Simulation summary

At the HSE level, CeAcTaN₄ (Cmcm) shows a computed band gap of 1.3 eV.